Calculated properties

With r2SCAN, we obtain for Nb4CuBe [P4/mcc] an ω_log (r2SCAN) of 16.6 meV, a defect-free London length λL with the r2SCAN functional of 77 nm, a clean-limit coherence length of 115 nm, a relative spread of the superconducting gap Δk across the Fermi surface in r2SCAN of 44 % and a twice the first moment of the Eliashberg function α²F(ω) in r2SCAN of 234 meV².

With r2SCAN, we obtain for Th4Si3Te2 [P-3m1] an ω_log (r2SCAN) of 13.4 meV and a twice the first moment of the Eliashberg function α²F(ω) in r2SCAN of 113 meV².

Calculations on ordered PtHg0.5Cd0.5 [P4/mmm] with r2SCAN yield an ω_log (r2SCAN) of 8.7 meV and an electron–phonon coupling constant times mean square phonon energy of 19 meV².

Calculations on RhPb2 intermetallic [I4/mcm] with r2SCAN yield an ω_log (r2SCAN) of 8.4 meV, a defect-free London length λL with the r2SCAN functional of 55 nm, a clean-limit coherence length (r2SCAN) of 438 nm, a relative spread of the superconducting gap Δk across the Fermi surface in r2SCAN of 38 % and a twice the first moment of the Eliashberg function α²F(ω) in r2SCAN of 53 meV².

With r2SCAN, we obtain for MgTa3C4 [Pm-3m] an ω_log (r2SCAN) of 26.4 meV, a defect-free London length λL with the r2SCAN functional of 51 nm, a clean-limit coherence length (r2SCAN) of 93 nm, a relative spread of the superconducting gap Δk across the Fermi surface in r2SCAN of 85 % and a twice the first moment of the Eliashberg function α²F(ω) in r2SCAN of 1359 meV².

With r2SCAN, we obtain for technetium zinc silicide (Tc2ZnSi2) [I4/mmm] an ω_log (r2SCAN) of 21.1 meV, a defect-free London length λL with the r2SCAN functional of 49 nm, a clean-limit coherence length (r2SCAN) of 500 nm, a relative spread of the superconducting gap Δk across the Fermi surface in r2SCAN of 120 % and a twice the first moment of the Eliashberg function α²F(ω) in r2SCAN of 298 meV².

Calculations on Zr4Ni3AuPb4 intermetallic [P-43m] with r2SCAN yield an ω_log (r2SCAN) of 16.7 meV and an electron–phonon coupling constant times mean square phonon energy of 55 meV².